Calculated properties

Within r2SCAN, O6OsSr2 (No. 136) is found to have a unit-cell volume of 282.6 Å³, a number of formula units Z of 2 and a volume per atom of 15.70 Å³.

CsHSe (No. 11) was studied in r2SCAN, where its unit-cell volume (Z = 2) equals 205.8 Å³ and its volume per atom equals 34.29 Å³.

AlIn7N8 (No. 6) was studied in r2SCAN, where its unit-cell volume (16 atoms) equals 238.7 Å³.

Within r2SCAN, Mg2Pd8Te (Immm) is found to have a unit-cell volume (22 atoms) of 361.0 Å³ and a volume per atom of 16.41 Å³.

AlGa2In2Sb5 (No. 160) was studied in HSE06, where its unit-cell volume (hexagonal axes) equals 942.9 Å³, its number of formula units Z equals 3 and its volume per atom equals 31.43 Å³.

Ca4MnO5 (No. 139) was studied in r²SCAN+U, where its unit-cell volume equals 264.8 Å³ and its number of atoms in the cell equals 20.

CsNaO6Ta2 (No. 123) was studied in PBE, where its unit-cell volume (10 atoms) equals 133.8 Å³ and its volume per atom equals 13.38 Å³.

Br2FSc (No. 71) was studied in r²SCAN+rVV10, where its unit-cell volume equals 196.3 Å³ and its number of atoms in the cell equals 8.

La4STe3 (No. 166) was studied in r²SCAN+rVV10, where its unit-cell volume (hexagonal axes, 24 atoms) equals 755.3 Å³.

Within r²SCAN+U, Cl9Cr2Rb3 (No. 160) is found to have a unit-cell volume (hexagonal axes, Z = 3) of 1136 Å³.

Within PET-MAD-S 1.6 (machine-learned potential), Cu4Zn (No. 87) is found to have a unit-cell volume of 118.5 Å³, a number of atoms in the cell of 10 and a volume per atom of 11.85 Å³.

HfPtS2Se2 (No. 12) was studied in r²SCAN+rVV10, where its unit-cell volume (12 atoms) equals 273.5 Å³.

Cl6MnPd (No. 162) was studied in r²SCAN+U+rVV10, where its unit-cell volume equals 196.6 Å³ and its number of formula units Z equals 1.

Within r2SCAN, BiCsNa2Se4 (No. 121) is found to have a unit-cell volume (Z = 2) of 557.8 Å³.

Within HSE06, CsF5Si (No. 44) is found to have a unit-cell volume (Z = 2) of 362.2 Å³.

Ag2AsCs4P (No. 38) was studied in PBEsol, where its unit-cell volume equals 548.6 Å³, its number of formula units Z equals 2 and its volume per atom equals 34.29 Å³.

CrSn2 (No. 181) was studied in PBE (remark: not the ground state), where its unit-cell volume equals 195.2 Å³ and its number of formula units Z equals 3.

Within PET-MAD-S 1.6 (machine-learned potential), Ge5MoNb2Si (No. 5) is found to have a unit-cell volume (Z = 2) of 278.4 Å³.

Within SOGGA, RbNaPtF6 (P312) is found to have a unit-cell volume of 165.2 Å³ and a number of atoms in the cell of 9.

AuCu3Zn6 (No. 11) was studied in r2SCAN, where its unit-cell volume equals 269.0 Å³ and its number of atoms in the cell equals 20.

cubic silver oxide (No. 224) was studied in PBE, where its unit-cell volume (6 atoms) equals 112.0 Å³ and its volume per atom equals 18.67 Å³.

RuCoPd2Si8 (P4mm) was studied in PET-OMat-S (machine-learned potential), where its unit-cell volume (Z = 1) equals 180.8 Å³.

Within r2SCAN, Ba2BrClCuO2 (No. 107) is found to have a unit-cell volume (Z = 2) of 295.3 Å³.

In3AlAs4 (P3m1) was studied in LDA, where its unit-cell volume equals 209.3 Å³ and its number of formula units Z equals 1.

Ta2NbSb (Ama2) was studied in r2SCAN, where its unit-cell volume equals 293.3 Å³ and its number of atoms in the cell equals 16.

CdZn4Se5 (I-4m2) was studied in r²SCAN+rVV10, where its unit-cell volume equals 470.6 Å³, its number of formula units Z equals 2 and its volume per atom equals 23.53 Å³.

Within PET-MAD-S 1.6 (machine-learned potential), Mo2TiSiC4 (P3m1) is found to have a unit-cell volume of 97.76 Å³, a number of atoms in the cell of 8 and a volume per atom of 12.22 Å³.

Within HSE06, CrRu2Rh6 (C2/m) is found to have a unit-cell volume (18 atoms) of 237.5 Å³.

Within r²SCAN+D3(BJ), BiSbTe3 (No. 10) is found to have a unit-cell volume (10 atoms) of 339.2 Å³.

AlSbO4 (I41md) was studied in r2SCAN, where its unit-cell volume (24 atoms) equals 245.3 Å³ and its volume per atom equals 10.22 Å³.

Within vdW-DF-C09, CuTi2W (No. 123) is found to have a unit-cell volume (4 atoms) of 59.63 Å³ and a volume per atom of 14.91 Å³.

Ag2Cu3Ni (No. 10) was studied in r²SCAN+rVV10, where its unit-cell volume equals 78.10 Å³ and its number of atoms in the cell equals 6.